Q: What does r2SCAN meta-GGA give for SbSc on amorphous HfO2 (remark: a learned potential made the glass)?
A: The vacuum work function of the separated metal slab is 3.06 eV and the work per unit area to separate the interface without relaxation is 2.25 J m-2.

Q: What does r2SCAN meta-GGA give for the amorphous Al2O3/crystalline Ru3Ir interface, with 4.5 interfacial O atoms per nm² (remark: a learned potential made the glass)?
A: The vacuum work function of the separated metal slab is 5.782 eV and the work per unit area to separate the interface without relaxation is 1.524 J m-2.

Q: What does r2SCAN meta-GGA give for the amorphous ZrO2/crystalline Ir3W interface, with 7 interfacial O atoms per nm² (remark: a learned potential made the glass)?
A: The vacuum work function of the separated metal slab is 6.429 eV and the work per unit area to separate the interface without relaxation is 2.769 J m-2.

Q: What does r2SCAN meta-GGA give for Pt3Ir on amorphous Al2O3 (remark: a learned potential made the glass)?
A: The vacuum work function of the separated metal slab is 5.369 eV and the work per unit area to separate the interface without relaxation is 1.186 J m-2.

Q: What does r2SCAN meta-GGA give for the amorphous HfSiO4/Ir3Ru interface (remark: a learned potential made the glass)?
A: The vacuum work function of the separated metal slab is 4.91 eV and the work per unit area to separate the interface without relaxation is 0.977 J m-2.

Task: estimate the r2SCAN meta-GGA result for the amorphous HfO2/crystalline PtTa interface (remark: a learned potential made the glass).
Answer: vacuum work function of the separated metal slab 4.635 eV and work per unit area to separate the interface without relaxation 3.607 J m-2

Task: estimate the r2SCAN meta-GGA result for largely disordered AgHf on amorphous ZrO2 with 4.5 O/nm² between them (remark: a learned potential made the glass).
Answer: vacuum work function of the separated metal slab 4.206 eV

Q: What does r2SCAN meta-GGA give for the amorphous HfO2/largely disordered PbPt interface, with 4.5 interfacial O atoms per nm² (remark: a learned potential made the glass)?
A: The vacuum work function of the separated metal slab is 4.911 eV.

Task: estimate the r2SCAN meta-GGA result for the amorphous HfO2/crystalline MoW interface (remark: a learned potential made the glass).
Answer: vacuum work function of the separated metal slab 4.610 eV and work per unit area to separate the interface without relaxation 2.521 J m-2

Q: What does r2SCAN meta-GGA give for the amorphous Al2O3/Sb3Pb interface (remark: a learned potential made the glass)?
A: The vacuum work function of the separated metal slab is 4.02 eV and the work per unit area to separate the interface without relaxation is 0.355 J m-2.

Q: What does r2SCAN meta-GGA give for Rh3Hf on amorphous Al2O3 (remark: a learned potential made the glass)?
A: The vacuum work function of the separated metal slab is 4.22 eV and the work per unit area to separate the interface without relaxation is 1.88 J m-2.

Task: estimate the r2SCAN meta-GGA result for Pt3Sb on amorphous ZrO2 (remark: a learned potential made the glass).
Answer: vacuum work function of the separated metal slab 4.710 eV and work per unit area to separate the interface without relaxation 0.547 J m-2

Task: estimate the r2SCAN meta-GGA result for the amorphous ZrO2/crystalline W3AlC4 interface, with 4.5 interfacial O atoms per nm² (remark: a learned potential made the glass).
Answer: vacuum work function of the separated metal slab 5.284 eV

Q: What does r2SCAN meta-GGA give for the amorphous Al2O3/crystalline Hf3MoN4 interface (remark: a learned potential made the glass)?
A: The vacuum work function of the separated metal slab is 4.470 eV and the work per unit area to separate the interface without relaxation is 1.091 J m-2.

Q: What does r2SCAN meta-GGA give for the amorphous Al2O3/FeMo interface (remark: a learned potential made the glass)?
A: The vacuum work function of the separated metal slab is 4.091 eV and the work per unit area to separate the interface without relaxation is 2.252 J m-2.

Q: What does r2SCAN meta-GGA give for the amorphous Al2O3/Ru3Sb interface (remark: a learned potential made the glass)?
A: The vacuum work function of the separated metal slab is 4.504 eV and the work per unit area to separate the interface without relaxation is 0.424 J m-2.

Task: estimate the r2SCAN meta-GGA result for crystalline Cr3Ag on amorphous ZrO2 (remark: a learned potential made the glass).
Answer: vacuum work function of the separated metal slab 4.272 eV and work per unit area to separate the interface without relaxation 2.537 J m-2

Q: What does r2SCAN meta-GGA give for the amorphous HfSiO4/Co3Zr interface (remark: a learned potential made the glass)?
A: The vacuum work function of the separated metal slab is 3.417 eV and the work per unit area to separate the interface without relaxation is 2.006 J m-2.

Task: estimate the r2SCAN meta-GGA result for the amorphous HfO2/CaSr interface (remark: a learned potential made the glass).
Answer: vacuum work function of the separated metal slab 2.67 eV

Task: estimate the r2SCAN meta-GGA result for the amorphous HfSiO4/crystalline Hf3W interface, with 7 interfacial O atoms per nm² (remark: a learned potential made the glass).
Answer: vacuum work function of the separated metal slab 3.601 eV and work per unit area to separate the interface without relaxation 2.405 J m-2

Task: estimate the r2SCAN meta-GGA result for the amorphous ZrO2/Ga3Ir interface (remark: a learned potential made the glass).
Answer: vacuum work function of the separated metal slab 4.18 eV and work per unit area to separate the interface without relaxation 0.823 J m-2